YCu2Si2 in I4/mmm, spin-orbit: if heavy | r2SCAN meta-GGA | resistivity at 300 K of a square wire 8 nm wide in r2SCAN, with any correction for spin-orbit coupling: 26.2 μΩ cm
SrLaIr2Ga2 in P-3m1 | r2SCAN meta-GGA | mean Bader charge (Sr): 1.40 e | mean Bader charge (La): 1.55 e | mean Bader charge (Ir): -1.56 e | mean Bader charge (Ga): 0.09 e
disilicon dinitride oxide in #60, (110) slab | r2SCAN meta-GGA | surface ionization energy: 6.92 eV
Cr3 V2 W1 in #65 | r2SCAN meta-GGA | electrons per atom (filled shells, V 3d): 3.9 | band centre from the Fermi level (filled shells, V 3d): -1.57 eV | electrons per atom (filled shells, W 5d): 5.0 | band centre from the Fermi level (filled shells, W 5d): -2.65 eV | electrons per atom (filled shells, Cr 3d): 5.2 | band centre from the Fermi level (filled shells, Cr 3d): -1.69 eV
Ga2 Ru3 Y5 in #199 | r2SCAN meta-GGA | nearest neighbours (Ru–Ga): 2.57 Å | nearest neighbours (Y–Ru): 2.74 Å
Mg6Bi2PN in Fm-3m | r²SCAN shifted to the HSE06 gap with spin–orbit coupling | refractive index at long wavelengths: 3.95 | electronic permittivity: 15.6 | refractive index at 589 nm: 4.64 | onset of direct absorption at 1 per μm: 0.66 eV | theoretical onset above band gap: 0.06 eV | onset of direct absorption at 10 per μm: 1.72 eV
Cs3 H5 Zn1 in #140 | r2SCAN meta-GGA | mean on site force constant (Cs): 25 N/m | mean on site force constant (Zn): 160 N/m | mean on site force constant (H): 48 N/m
Cs2 F4 K1 Tl1 in #8 | GGA-PBEsol | mean electronic relative permittivity: 2.648 | long-wavelength refractive index (mean over directions): 1.627
Dy2 Hf2 Mo7 O28 in #15 | HSE06 hybrid DFT (remark: 4f levels left out) | theoretical band gap: 4.68 eV
cesium trivanadate in #11, at 300 K | r2SCAN meta-GGA | median free path (heat carriers): 7.4 nm | median speed (heat carriers): 1.8 km/s | median lifetime (heat carriers): 5.9 ps
Ag2 Ru1 Sc3 in #123, (110) slab, 4.6 Å film | r2SCAN meta-GGA | work function: 3.52 eV
Cd1 Co2 P2 in #139 | HSE06 hybrid DFT | lowest optical phonon at the zone centre (negative if imaginary): 124.9 cm⁻¹
Ag4 La3 Sn4 in #71 | r2SCAN meta-GGA | resistivity times mean free path along worst axis: 58.2 ×10⁻¹⁶ Ω m²
Cu3 Nb2 O8 in #2, at 600 K | r2SCAN meta-GGA | cubic forces at classical thermal displacements percent of harmonic: 23 | four phonon percent of heat carrying phonons scattering: 12 | tunnelling percent of conductivity: 18
Sn1 Zr8 in #139 | r2SCAN meta-GGA | elastic constant (C11): 152 GPa | elastic constant (C12): 66.8 GPa | elastic constant (C13): 79.9 GPa | elastic constant (C33): 123 GPa | elastic constant (C44): 63.9 GPa | elastic constant (C66): 25.8 GPa
Np2 Rb3 S7 in #65 | r²SCAN+rVV10 | mean Bader charge (Rb): 0.84 e | mean Bader charge (Np): 1.99 e | mean Bader charge (S): -0.93 e
Ga4 In1 Rh1 Y1 in #123 | r2SCAN meta-GGA | states at the Fermi level per eV per atom of its element (Y 4d): 0.31 | states at the Fermi level per eV per atom of its element (Rh 4d): 0.28 | states at the Fermi level per eV per atom of its element (In 5s): 0.017 | states at the Fermi level per eV per atom of its element (In 5p): 0.15 | states at the Fermi level per eV per atom of its element (Ga 4s): 0.044 | states at the Fermi level per eV per atom of its element (Ga 4p): 0.19
Ag3 Bi1 O3 in #80, Ag-site vacancy (V_Ag), site 8b at 0.03 0.59 0.12 | HSE06 hybrid DFT (remark: further charges may be stable) | transition level above valence band (0/-1): 0.12 eV | transition level below conduction band (0/-1): 2.49 eV
Ru3 Sc5 in #193 | GGA-PBEsol | energy of formation: -0.41 eV per atom
C7H7KO6S in #2 | r²SCAN+rVV10 shifted to the HSE06 gap | refractive index at 589 nm (at 10° from b): 1.54 | refractive index at 589 nm (at 22° from a): 1.80 | refractive index at 589 nm (nearly perpendicular to the ab plane): 1.89
Pt4 Sc1 Si3 Sr2 in #115 | r2SCAN meta-GGA | resistivity times mean free path along worst axis: 43.1 ×10⁻¹⁶ Ω m²
Ge7 Si3 Sn2 in #156 | HSE06 hybrid DFT | volume: 24.0 Å³ per atom
Ga1 O6 Ti3 in #12 | r²SCAN+U | net moment: 0.00 μB per atom
Cs3Au2 in Pnma | r2SCAN meta-GGA | volume: 48.5 Å³ per atom
O2 Rb1 Sm1 in #166, Ba dopant on a Rb site (Ba_Rb) | r²SCAN with HSE06 band edges (remark: further charges may be stable) | unpaired electrons (charge +1): 0.00 | unpaired electrons (charge 0): 1
SeO2 in C2/c | HSE06+D3(BJ) (remark: doubtful: it relaxed to a cell whose proportions differ from the given one's by over 8%; without LO-TO splitting) | top optical phonon: 795 cm⁻¹
C34H24O2 in C2/c | r²SCAN+D3(BJ) | volume: 9.4 Å³ per atom
zirconium digermanide in #63 | PET-MAD-S 1.6 (machine-learned potential) | energy of formation: -0.63 eV per atom
Ba1 Ga2 In2 in #139, at 2 GPa | HSE06 hybrid DFT | density of states within about 0.2 eV of the Fermi level: 0.197 states/eV per atom
bilayer ZrTeSe4 | r²SCAN+rVV10 (remark: this method failed a lab check: work of separation) | work of separation: 0.276 J/m²
C8H9NSe in #2, +1.5% biaxial strain in the (001) plane, other dimensions held | r²SCAN+D3(BJ) (remark: doubtful) | hole mass (harmonic mean over directions): 3.416 m_e
orthorhombic Ti2NbAl | r2SCAN meta-GGA | elastic constant (C44): 52.7 GPa | elastic constant (C55): 68.7 GPa | elastic constant (C66): 52.0 GPa